Simulation summary

* TiPo [P6_3/mmc]: r²SCAN density of states at the Fermi level with spin-orbit coupling 0.49 per eV per atom
* B6Sb5P [P31m], +4.5% shear strain between [11-20] and [0001]: r²SCAN lowest q = 0 optical phonon frequency ν_opt (minus sign if imaginary) 103.3 cm⁻¹
* Cs2Tb6N2Te7 [C2/m]: r2SCAN+rVV10 closest Tb–N contact distance 2.17 angstrom, closest Tb–Te contact distance 3.03 angstrom, closest Cs–Te contact distance 3.81 angstrom
* SnSi3CGe3 [R3m], Ga_Sn center, 1 in 4: SevenNet-l3i5 (machine-learned potential) ΔE_sub -0.2 eV
* Ba5Al5Pb [P-6m2]: r²SCAN lead electric field gradient (Vzz) 8.10 ×10²¹ V/m², η of the EFG at Pb 0.00
* Ga5AgTe8 [P-42m]: r2SCAN+rVV10 distance to the convex hull 6 meV/atom, atomization energy per atom 3.09 eV atom⁻¹, mass density 5.71 g/cc, spin-orbit-corrected formation energy per atom -0.346 eV atom⁻¹
* Sn6Fe6Zr [P6/mmm]: r²SCAN largest magnetic moment from the spin density integrated over an atomic sphere 2.71 Bohr magnetons, energy of the most stable non-altermagnetic spin configuration with respect to the most stable altermagnetic one -301 meV per magnetic atom
* NaGaTe2 [I4/mcm]: HSEsol calculated smallest valence-to-conduction band gap at the same k-point 0.900 eV
* In2HgCu2S5 [Cm], Hg_In center, site 2a at 0.79 0 0.81: HSE06 (0/−1) charge transition level above the VBM 0.03 eV, (0/−1) charge transition level below the CBM 0.72 eV
* KTP-type potassium vanadyl phosphate: r2SCAN+U effective DOS Nv (T = 300 K) 2.8e+20 cm^-3, VB1–VB2 splitting in the spin channel of the VBM 0.00 eV, splitting between the highest spin-up and highest spin-down valence states 1.39 eV
* CeCm(PO4)2 [I-4m2]: r2SCAN+U shifted to the HSE06 gap static refractive index n(0) 1.72, electronic dielectric constant 2.97, n(589 nm) 1.74, static electronic birefringence 0.066, optical anisotropy Δn (589 nm) 0.068, νd 78
* ZrVS2Se2 [P-3m1]: rev-vdW-DF2 formation energy per atom -1.2 eV atom⁻¹
* Al2Sr2O5 [Ima2], Mg_Al center, site 4a at 0 0 0.5: r2SCAN with HSE06 band edges (remark: further charges may be stable; Its formation energy is below zero at every Fermi level, so either the crystal takes up this defect in bulk, or a competing phase that would limit it isn't listed) zero-phonon line energy E_ZPL for capture of an electron by the defect with charge 0 3.41 eV, Franck-Condon shift dFC for capture of an electron by a center of charge 0 1.29 eV, average phonon energy ⟨ħω⟩ for electron trapping at a defect of charge 0 65 meV, classical energy barrier to non-radiative electron capture by the defect in charge state 0 0.88 eV, luminescence peak if a centre of charge 0 captures an electron radiatively 2.12 eV, luminescence band width at 300 K for capture of an electron by the defect with charge 0 0.74 eV
* AgBa2Sb [Fm-3m], Ge_Sb center: r2SCAN+rVV10 with HSE06 band edges (0/−1) charge transition level above the VBM 0.00 eV, (0/−1) charge transition level below the CBM 0.47 eV
* SnCd4Se2Te3 [R3m]: r²SCAN average DOS within approximately ±0.2 eV of the Fermi level 0.133 states/eV per atom
* Ta2Ac3N5S2 [I4/mmm]: r²SCAN formation energy per atom -1.9 eV atom⁻¹
* iodine monochloride [P2_1/c]: HSEsol calculated E_gap 2.9 eV
* Pd2Y2O7 [Fd-3m]: r²SCAN incompressibility 200 GPa
* InBiNa4O6 [C2]: r²SCAN bulk/shear modulus ratio 1.56, compressional wave velocity 5.22 km s⁻¹, speed of sound (transverse waves) 3.07 km s⁻¹, average sound speed v_avg 3.40 km s⁻¹, Debye temp. 435 K, minimum lattice thermal conductivity 1.2 W/mK
* MgLaSiH [P4/nmm]: r²SCAN reflectance (λ = 450 nm) 55 %, reflectance (λ = 550 nm) 51 %, reflectance (λ = 633 nm) 52 %, reflectance (λ = 650 nm) 51 %
* ZnLaPO [P4/nmm], negative charge carriers (e⁻): r2SCAN + spin-orbit coupling (remark: The undoped crystal's own electrons and holes change the coefficient by 10 μV/K or more up to 10¹⁸ per cm³ at 900 K, and the second set's often at heavier doping and lower temperature too. Those values hang on the gap, and on giving electrons and holes the same relaxation time. r2SCAN usually makes a gap too narrow. HSE06 gives these bands a gap of 1.40 eV) Seebeck coefficient S at T = 300 K and doping concentration 1e+18 cm⁻³ -357 uV/K, Seebeck coefficient S at T = 300 K and doping concentration 1e+19 cm⁻³ -172 uV/K, Seebeck coefficient S at T = 300 K and doping concentration 1e+20 cm⁻³ -53 uV/K
* ScMnKS3 [Cmcm]: r²SCAN mean atomic spin moment of manganese including its induced spin density 4.83 Bohr magnetons
* Fe21Cr2B6 [Fm-3m]: r2SCAN + spin-orbit coupling spin magnetization μ₀M 1.71 T
* Sr(HSeO3)2 [P-1]: HSE06 calculated bandgap in the monolayer limit 5.57 eV